Simulation summary

Task: estimate the rSCAN result for RbKNaBi in P63mc, No. 186.
Answer: unit cell volume 337.0 Å³, number of atoms in the cell 8 and volume per atom 42.12 Å³